At the r2SCAN meta-GGA level, Ti3Ni2Be7 [R-3m] shows a conventional cell volume (hexagonal axes, Z = 3) of 384.1 Å³.
According to r2SCAN meta-GGA, rhombohedral MgHgS2 [No. 160] has a unit-cell volume (hexagonal axes) of 291.5 Å³ and a number of formula units Z of 3.
At the DFT (PBEsol) level, tetragonal Mn5CdTe [No. 123] shows a unit cell volume (Z = 1) of 109.2 Å³.
At the HSE06 hybrid DFT level, monoclinic CaIn2Si2 [No. 12] shows a unit cell volume of 244.2 Å³ and a number of formula units Z of 2.
According to r2SCAN meta-GGA, Ni2MnGa [I4/mmm] has a conventional cell volume of 95.92 Å³ and a number of atoms in the cell of 8.
At the PET-MAD-S 1.6 (machine-learned potential) level, tetragonal Lu6ZnGeC2 [No. 123] shows a conventional cell volume of 202.1 Å³ and a number of atoms in the cell of 10.
According to BEEF-vdW, RuNiSn4 [R-3m] has a unit cell volume (hexagonal axes) of 390.9 Å³ and a number of atoms in the cell of 18.
According to CHGNet 0.3.0+D3(BJ) (machine-learned potential), matlockite-type bismuth oxyiodide has a unit cell volume (6 atoms) of 147.4 Å³ and a volume per atom of 24.57 Å³.
According to PET-OMat-S (machine-learned potential), monoclinic Y4GePTe2 [No. 10] has a conventional cell volume (8 atoms) of 214.4 Å³ and a volume per atom of 26.80 Å³.
According to r2SCAN meta-GGA, tetragonal CsIrO4 [No. 141] has a unit cell volume of 497.3 Å³ and a number of formula units Z of 4.
At the r2SCAN+D4 level, triclinic CuS2C2O6F6 [No. 2] shows a cell volume V (17 atoms) of 212.3 Å³ and a volume per atom of 12.49 Å³.
According to WC, SnSi4 [Cm] has a unit-cell volume of 456.1 Å³ and a number of formula units Z of 4.
At the PET-MAD-S 1.6 (machine-learned potential) level, marcasite-type OsAs2 shows a conventional cell volume of 103.4 Å³ and a number of formula units Z of 2.
According to r2SCAN meta-GGA, CoFe4Se4 [I4/m] has a unit cell volume (18 atoms) of 305.6 Å³.
According to r2SCAN+rVV10, Ca2YInSe4 [Cmmm] has a unit cell volume (16 atoms) of 432.3 Å³ and a volume per atom of 27.02 Å³.
At the DFT-LDA level, cristobalite-type BAsO4 [I-4] shows a unit cell volume (12 atoms) of 131.7 Å³.